DFT results

formula & symmetry & theory & result \\
\hline
Ni$_{2}$O(SO$_{4}$) & I4$_{1}$/amd & HSE06 & unit cell volume (32 atoms) 349.1 Å³ \\
LiCuB2C2 & Imm2 & PET-OMAD-S (machine-learned potential) & unit cell volume (Z = 4) 194.6 Å³ \\